PBEsol+DMFT gives TiTaB3 [#63] an electronic heat capacity coefficient γ of 1.745 mJ/(mol K²).